According to self-consistent phonons (a learned potential corrected by r2SCAN, on DFT's structure as the potential relaxed it when warm), CuGaSi2As4 (I-42m) (temperature: 300) has a static ω_min in the supercell (SCPH, r2SCAN-corrected ML potential, T = 300 K) of 46 cm⁻¹, a SCPH static frequency of the lowest cell-doubling phonon at 300 K with an r2SCAN-corrected MLIP of 57 cm⁻¹, a static ω(Γ) of the lowest optical branch at T = 300 K (SCPH, ML potential corrected to r2SCAN) of 87 cm⁻¹, a SCPH static frequency of the lowest Γ-point optical mode (if polar) at 300 K with an r2SCAN-corrected MLIP of 87 cm⁻¹, a SCPH anharmonicity parameter σ at T = 300 K with quantum nuclear motion, using an interatomic potential corrected to the r2SCAN level of 0.19 and a mean atomic volume at 300 K by SCPH with an r²SCAN-corrected machine-learned force field of 21.21 Å3/atom.